Computed values

Q: What does r2SCAN give for Sc4SnC2Te (P-6m2)?
A: The elastic constant C11 is 186 GPa, the elastic constant C12 is 57.4 GPa, the elastic constant C13 is 60.4 GPa, the elastic constant C33 is 192 GPa and the elastic constant C44 is 64.8 GPa.

Task: estimate the r2SCAN result for Zr3MgAs4 (Cmmm).
Answer: elastic constant C11 182 GPa, elastic constant C12 44.8 GPa, elastic constant C13 94.3 GPa, elastic constant C22 238 GPa, elastic constant C23 36.5 GPa and elastic constant C33 191 GPa

Task: estimate the r²SCAN+rVV10 result for BaSeS3 (P21/m).
Answer: elastic constant C46 -5.3 GPa

Q: What does r²SCAN+rVV10 give for PtC10N2H8Cl4 (P-1)?
A: The elastic constant C11 is 23.4 GPa, the elastic constant C12 is 13.2 GPa, the elastic constant C13 is 10.8 GPa, the elastic constant C22 is 24.8 GPa, the elastic constant C23 is 9.4 GPa and the elastic constant C33 is 19.5 GPa.

Task: estimate the r²SCAN+rVV10 result for Bi4As3S (Pm).
Answer: elastic constant C44 20.3 GPa, elastic constant C55 25.1 GPa, elastic constant C66 14.4 GPa, elastic constant C15 -18.6 GPa, elastic constant C25 19.7 GPa and elastic constant C35 -3.0 GPa

Q: What does r2SCAN give for CsAlSiO4 (Pna21)?
A: The elastic constant C11 is 50.8 GPa, the elastic constant C12 is 44.7 GPa, the elastic constant C13 is 39.6 GPa, the elastic constant C22 is 100 GPa, the elastic constant C23 is 23.0 GPa and the elastic constant C33 is 128 GPa.

Q: What does r2SCAN give for Fe7Ge3 (C2/m)?
A: The elastic constant C11 is 217 GPa, the elastic constant C12 is 136 GPa, the elastic constant C13 is 84.6 GPa, the elastic constant C22 is 173 GPa, the elastic constant C23 is 126 GPa and the elastic constant C33 is 196 GPa.

Task: estimate the r2SCAN result for Y6RuAg5 (Cmmm).
Answer: elastic constant C44 33.3 GPa, elastic constant C55 31.7 GPa and elastic constant C66 23.2 GPa

Q: What does r2SCAN give for ZnY3 (Immm)?
A: The elastic constant C44 is 25.9 GPa, the elastic constant C55 is 38.4 GPa and the elastic constant C66 is 37.0 GPa.

Q: What does r²SCAN+rVV10 give for SrI2 (Pnma)?
A: The elastic constant C44 is 6.8 GPa, the elastic constant C55 is 8.9 GPa and the elastic constant C66 is 12.5 GPa.

Task: estimate the r²SCAN+rVV10 result for SnCs2Se3 (C2/m).
Answer: elastic constant C44 1.4 GPa, elastic constant C55 8.5 GPa, elastic constant C66 1.7 GPa, elastic constant C15 5.0 GPa, elastic constant C25 0.2 GPa and elastic constant C35 -1.8 GPa

Task: estimate the r2SCAN result for Zn2GeS4 (I-42m).
Answer: elastic constant C11 69.7 GPa, elastic constant C12 26.8 GPa, elastic constant C13 41.6 GPa, elastic constant C33 73.5 GPa, elastic constant C44 42.7 GPa and elastic constant C66 32.5 GPa

Task: estimate the r2SCAN result for MgCl2O8 (P2_1/c).
Answer: elastic constant C46 5.1 GPa

Q: What does r2SCAN give for Ni7Ti3As4 (C2/m)?
A: The elastic constant C44 is 79.7 GPa, the elastic constant C55 is 67.8 GPa, the elastic constant C66 is 75.7 GPa, the elastic constant C15 is -13.4 GPa, the elastic constant C25 is -5.3 GPa and the elastic constant C35 is 7.4 GPa.

Task: estimate the r2SCAN result for Al2Mn3Ge (Cmmm).
Answer: elastic constant C44 96.1 GPa, elastic constant C55 98.1 GPa and elastic constant C66 77.8 GPa

Task: estimate the r²SCAN+rVV10 result for In2GeS (I-42d).
Answer: elastic constant C11 69.9 GPa, elastic constant C12 47.4 GPa, elastic constant C13 44.2 GPa, elastic constant C33 78.4 GPa, elastic constant C44 31.2 GPa and elastic constant C66 34.0 GPa

Task: estimate the r²SCAN+rVV10 result for AgNTe2 (Cmmm).
Answer: elastic constant C44 4.5 GPa, elastic constant C55 1.3 GPa and elastic constant C66 2.5 GPa

Q: What does r2SCAN give for ScRuSb2 (P4/nmm)?
A: The elastic constant C11 is 162 GPa, the elastic constant C12 is 88.6 GPa, the elastic constant C13 is 51.4 GPa, the elastic constant C33 is 133 GPa, the elastic constant C44 is 32.7 GPa and the elastic constant C66 is 67.4 GPa.

Task: estimate the r2SCAN result for Sc4GaGeC2 (P-6m2).
Answer: elastic constant C11 205 GPa, elastic constant C12 60.5 GPa, elastic constant C13 38.6 GPa, elastic constant C33 221 GPa and elastic constant C44 58.5 GPa

Task: estimate the r2SCAN result for Y4C2P (Cmcm).
Answer: elastic constant C11 215 GPa, elastic constant C12 54.6 GPa, elastic constant C13 51.7 GPa, elastic constant C22 172 GPa, elastic constant C23 67.9 GPa and elastic constant C33 165 GPa

Q: What does r2SCAN give for Cu2Nd4O7 (C2/m)?
A: The elastic constant C46 is -12.8 GPa.

Task: estimate the r2SCAN result for GaNi4Ti (C2/m).
Answer: elastic constant C46 -6.8 GPa

Q: What does r2SCAN give for Sc3Ag2Al (Cmmm)?
A: The elastic constant C11 is 156 GPa, the elastic constant C12 is 33.2 GPa, the elastic constant C13 is 74.3 GPa, the elastic constant C22 is 157 GPa, the elastic constant C23 is 70.1 GPa and the elastic constant C33 is 111 GPa.

Q: What does r2SCAN give for Ru2Y5O12 (C2/m)?
A: The elastic constant C46 is 8.7 GPa.